Calculated properties

When Y₂Ni₂In (Cmmm) is calculated with r2SCAN, the net moment is 0.00 μB/formula unit.